Ba3STeSe (space group P2/c), 2 + 2 superlattice
functional: HSE06 hybrid DFT
mean bond length at the Se site for 6-fold coordination: 3.337 angstrom
mean bond length at the Te site for 6-fold coordination: 3.447 angstrom

Sn₂Ge₂SeSTe₂ (space group #6), SL with (m, n) = (1, 1)
functional: HSE06 hybrid DFT
mean bond length at the Se site for 6-fold coordination: 2.954 angstrom
mean bond length at the S site for 6-fold coordination: 2.929 angstrom